Calculated properties

YCu$_5$Sb (space group P4/mmm); PBEsol; unit-cell volume 117.0 Å³; number of formula units Z 1
TaPt2Ni (space group I4/mmm); EAM (force field) (remark: doubtful: it relaxed to a cell whose proportions differ from the given one's by over 8%); unit-cell volume 115.5 Å³; number of formula units Z 2
LaAgS2O8 (space group P-3m1); PBEsol; unit-cell volume 176.2 Å³; number of atoms in the cell 12
BaCuZn2 (space group R3m); PET-OMAD-S (machine-learned potential); unit-cell volume (hexagonal axes, Z = 3) 271.8 Å³
Ti$_2$TaRu$_3$ (space group Cmmm); PBEsol; unit-cell volume (Z = 4) 350.5 Å³; volume per atom 14.60 Å³
BaCaSn$_2$Te$_4$ (space group P2/m); r2SCAN; unit-cell volume 285.7 Å³; number of formula units Z 1; volume per atom 35.71 Å³
WCu (space group P2/m); r2SCAN; unit-cell volume 1075 Å³; number of formula units Z 39; volume per atom 13.78 Å³
CaMgAgLa (space group Imm2); AM05; unit-cell volume (Z = 2) 216.2 Å³; volume per atom 27.03 Å³
Ru$_2$PtNiAl$_4$ (space group Pmm2); PET-OMat-S (machine-learned potential); unit-cell volume 107.5 Å³; number of atoms in the cell 8
SrCaPt$_3$Zn (space group R3m); rMS-RPBEl; unit-cell volume (hexagonal axes, Z = 3) 346.7 Å³
Ca$_2$TiPbO$_6$ (space group Amm2); PBE; unit-cell volume 289.7 Å³; number of atoms in the cell 20
SnGe (space group P$\bar{3}$m1); PET-MAD-S 1.6 (machine-learned potential); unit-cell volume (4 atoms) 117.9 Å³; volume per atom 29.46 Å³
CuTa (space group Cmcm); PBEsol; unit-cell volume 116.7 Å³; number of atoms in the cell 8
Cs$_2$CuBeF$_6$ (space group P2$_1$/m); r2SCAN; unit-cell volume 368.4 Å³; number of atoms in the cell 20; volume per atom 18.42 Å³
MnFe$_2$Pt$_4$Pd$_5$ (space group Pmmm); PBEsol; unit-cell volume (12 atoms) 170.6 Å³; volume per atom 14.21 Å³
CsBeBr3 (space group R3m); r2SCAN; unit-cell volume (hexagonal axes) 531.0 Å³; number of formula units Z 3; volume per atom 35.40 Å³
half-Heusler lanthanum platinum bismuthide; SCAN; unit-cell volume 326.7 Å³; number of formula units Z 4; volume per atom 27.23 Å³
Sn4SSeTe2 (space group C2/m); LDA; unit-cell volume 435.8 Å³; number of formula units Z 2
Rb$_3$SeO$_4$H (space group P$\bar{4}$3m); r2SCAN+D4; unit-cell volume (9 atoms) 195.3 Å³
chromium antimony trisulfide (space group Pnma); r2SCAN+rVV10; unit-cell volume 406.6 Å³; number of formula units Z 4
ZrNbMo2Cr4C4 (space group I4mm); r2SCAN+SOC; unit-cell volume (Z = 2) 276.1 Å³
CaHg$_7$Zn$_8$S$_{16}$ (space group P1); r2SCANh; unit-cell volume 728.0 Å³; number of formula units Z 1
VRuRhZn (space group F-43m); r2SCAN+SOC; unit-cell volume (16 atoms) 211.8 Å³; volume per atom 13.24 Å³
NbBi (space group I4$_1$md); PW91; unit-cell volume (Z = 4) 185.9 Å³
Li$_2$FeO$_3$ (space group C2); r2SCAN+U; unit-cell volume 205.0 Å³; number of atoms in the cell 24
Ti5S4Se6 (space group C2/m); r2SCAN+D3(BJ); unit-cell volume 622.4 Å³; number of atoms in the cell 30
Mg$_2$AgGaTe$_3$Se (space group P1); PET-OMat-S (machine-learned potential); unit-cell volume 250.3 Å³; number of atoms in the cell 8; volume per atom 31.29 Å³
CsLiMgS2 (space group C2/m); LDA; unit-cell volume (Z = 4) 471.1 Å³; volume per atom 23.56 Å³
Ru$_2$Ag (space group R32); r2SCAN; unit-cell volume (hexagonal axes) 262.5 Å³; number of atoms in the cell 18
Co$_3$Ga$_2$Al (space group I4/mmm); PBEsol; unit-cell volume (24 atoms) 273.0 Å³
lithium hexafluorostannate (space group P$\bar{3}$1m); r2SCAN; unit-cell volume 95.01 Å³; number of atoms in the cell 9
AuInTe2 (space group P3m1); MACE-MPA-0 (machine-learned potential); unit-cell volume 143.8 Å³; number of atoms in the cell 4